Simulation summary

- HfGeO4 (space group I41/amd): DFT (r2SCAN) unit cell volume 278.6 Å³, number of formula units Z 4, volume per atom 11.61 Å³
- monoclinic Al<sub>4</sub>Cu<sub>2</sub>WNb<sub>2</sub> (space group Cm, monoclinic): SevenNet-l3i5 (machine-learned potential) unit cell volume 276.8 Å³, number of atoms in the cell 18
- cubic Pt<sub>7</sub>Hf (space group Fm-3m, cubic): DFT (r2SCAN) unit cell volume (32 atoms) 502.9 Å³
- C15 LaPt2 (space group Fd-3m): DFT (r2SCAN) unit cell volume 478.5 Å³, number of formula units Z 8
- orthorhombic AlMnTlO<sub>5</sub> (space group Pbam, orthorhombic): r2SCAN+U unit cell volume (32 atoms) 339.2 Å³
- orthorhombic SnZrO<sub>4</sub> (space group Cmmm, orthorhombic): DFT (r2SCAN) unit cell volume 150.2 Å³, number of atoms in the cell 12, volume per atom 12.52 Å³
- V2PtC (space group R3m): PET-OMat-S (machine-learned potential) unit cell volume (hexagonal axes) 143.1 Å³, number of atoms in the cell 12
- monoclinic TiHfO<sub>4</sub> (space group P2<sub>1</sub>/m, monoclinic): DFT (PBEsol) unit cell volume 126.3 Å³, number of atoms in the cell 12, volume per atom 10.53 Å³